Calculated properties

Calculations on BeCl<sub>4</sub>Cr in P4<sub>2</sub>/mcm (double counting: following, kelvin: 600) with PBEsol+DMFT at 600 K, paramagnetic yield a gap of the paramagnet by DMFT of 2.0 eV, a paramagnet's largest lasting local moment along one axis by DMFT of 4.0 μB and a largest instantaneous local moment along one axis by DMFT of 4.03 μB.
With PBEsol+DMFT at 600 K, paramagnetic, we obtain for Co<sub>2</sub>O<sub>4</sub>Si in I-42d (kelvin: 600) a gap of the paramagnet by DMFT of 4.2 eV, a paramagnet's largest lasting local moment along one axis by DMFT of 2.9 μB and a largest instantaneous local moment along one axis by DMFT of 2.90 μB.
Calculations on NiO<sub>6</sub>RuSr<sub>2</sub> in I4/m (double counting: following, kelvin: 600) with PBEsol+DMFT at 600 K, paramagnetic yield a gap of the paramagnet by DMFT of 0.0 eV, a paramagnet's largest lasting local moment along one axis by DMFT of 1.7 μB and a largest instantaneous local moment along one axis by DMFT of 2.20 μB.
Calculations on Br<sub>5</sub>MnTi in C222<sub>1</sub> (double counting: following, kelvin: 600) with PBEsol+DMFT at 600 K, paramagnetic yield a gap of the paramagnet by DMFT of 0.5 eV and a paramagnet's largest lasting local moment along one axis by DMFT of 4.8 μB.
With PBEsol+DMFT at 600 K, paramagnetic, we obtain for Ge<sub>3</sub>O<sub>8</sub>Rh in Cmmm (double counting: following, kelvin: 600) a gap of the paramagnet by DMFT of 0.7 eV, a paramagnet's largest lasting local moment along one axis by DMFT of 0.8 μB and a largest instantaneous local moment along one axis by DMFT of 1.41 μB.
With PBEsol+DMFT at 600 K, paramagnetic, we obtain for Cr2SiO4 in Fddd (double counting: following, kelvin: 600) a gap of the paramagnet by DMFT of 2.5 eV, a paramagnet's largest lasting local moment along one axis by DMFT of 3.9 μB and a largest instantaneous local moment along one axis by DMFT of 3.93 μB.
Calculations on B<sub>2</sub>CrO<sub>6</sub>Sc in R-3 (double counting: following, kelvin: 600) with PBEsol+DMFT at 600 K, paramagnetic yield a gap of the paramagnet by DMFT of 2.9 eV, a paramagnet's largest lasting local moment along one axis by DMFT of 3.0 μB and a largest instantaneous local moment along one axis by DMFT of 3.10 μB.
With PBEsol+DMFT at 600 K, paramagnetic, we obtain for Ca<sub>2</sub>MnO<sub>3</sub> in C2/m (double counting: following, kelvin: 600) a gap of the paramagnet by DMFT of 4.9 eV, a paramagnet's largest lasting local moment along one axis by DMFT of 4.9 μB and a largest instantaneous local moment along one axis by DMFT of 4.88 μB.
Measurements on HNiO2 (phase not stated) find an optical gap of 1.75 eV (approximate, n-type, charged electrode material, optical absorption). Calculations on HNiO<sub>2</sub> in Cm (double counting: following, kelvin: 600) with PBEsol+DMFT at 600 K, paramagnetic yield a gap of the paramagnet by DMFT of 0.0 eV, a paramagnet's largest lasting local moment along one axis by DMFT of 1.0 μB and a largest instantaneous local moment along one axis by DMFT of 1.36 μB.
With PBEsol+DMFT at 600 K, paramagnetic, we obtain for B<sub>2</sub>MnO<sub>4</sub> in Pc (double counting: following, kelvin: 600) a gap of the paramagnet by DMFT of 6.2 eV, a paramagnet's largest lasting local moment along one axis by DMFT of 4.9 μB and a largest instantaneous local moment along one axis by DMFT of 4.88 μB.
With PBEsol+DMFT at 600 K, paramagnetic, we obtain for CrCO3 in C2/m (double counting: following, kelvin: 600) a gap of the paramagnet by DMFT of 2.9 eV, a paramagnet's largest lasting local moment along one axis by DMFT of 3.9 μB and a largest instantaneous local moment along one axis by DMFT of 3.98 μB.
With PBEsol+DMFT at 600 K, paramagnetic, we obtain for Mn<sub>5</sub>O<sub>9</sub> in P2/m (double counting: following, kelvin: 600) a gap of the paramagnet by DMFT of 1.1 eV, a paramagnet's largest lasting local moment along one axis by DMFT of 3.8 μB and a largest instantaneous local moment along one axis by DMFT of 3.93 μB.
With PBEsol+DMFT at 600 K, paramagnetic, we obtain for CoO<sub>5</sub>Si<sub>2</sub> in Cccm (double counting: following, kelvin: 600) a gap of the paramagnet by DMFT of 5.4 eV, a paramagnet's largest lasting local moment along one axis by DMFT of 2.9 μB and a largest instantaneous local moment along one axis by DMFT of 2.90 μB.
With PBEsol+DMFT at 600 K, paramagnetic, we obtain for CaCr<sub>2</sub>O<sub>4</sub> in P2<sub>1</sub>/m (double counting: following, kelvin: 600) a gap of the paramagnet by DMFT of 2.6 eV, a paramagnet's largest lasting local moment along one axis by DMFT of 2.9 μB and a largest instantaneous local moment along one axis by DMFT of 3.05 μB.
Calculations on Hf<sub>2</sub>MnO<sub>6</sub>Sr in Cmcm (double counting: following, kelvin: 600) with PBEsol+DMFT at 600 K, paramagnetic yield a gap of the paramagnet by DMFT of 4.7 eV, a paramagnet's largest lasting local moment along one axis by DMFT of 4.9 μB and a largest instantaneous local moment along one axis by DMFT of 4.87 μB.
Calculations on MnNaO<sub>3</sub>Sb in P-1 (double counting: following, kelvin: 600) with PBEsol+DMFT at 600 K, paramagnetic yield a gap of the paramagnet by DMFT of 3.2 eV, a paramagnet's largest lasting local moment along one axis by DMFT of 4.8 μB and a largest instantaneous local moment along one axis by DMFT of 4.84 μB.
With PBEsol+DMFT at 600 K, paramagnetic, we obtain for Rb2FeI4 in P-1 (double counting: following, kelvin: 600) a gap of the paramagnet by DMFT of 2.5 eV, a paramagnet's largest lasting local moment along one axis by DMFT of 3.9 μB and a largest instantaneous local moment along one axis by DMFT of 3.88 μB.
Calculations on wurtzite CoO in P63mc (double counting: following, kelvin: 600) with PBEsol+DMFT at 600 K, paramagnetic yield a gap of the paramagnet by DMFT of 2.5 eV, a paramagnet's largest lasting local moment along one axis by DMFT of 2.9 μB and a largest instantaneous local moment along one axis by DMFT of 2.88 μB.
Calculations on La<sub>2</sub>MnO<sub>4</sub> in Cmce (double counting: following, kelvin: 600) with PBEsol+DMFT at 600 K, paramagnetic yield a gap of the paramagnet by DMFT of 1.4 eV, a paramagnet's largest lasting local moment along one axis by DMFT of 4.8 μB and a largest instantaneous local moment along one axis by DMFT of 4.78 μB.